{"compound": "Cr8V", "space_group": "No. 139", "method": "PBEsol+DMFT", "Sommerfeld parameter γ [mJ/(mol K²)]": 15.012}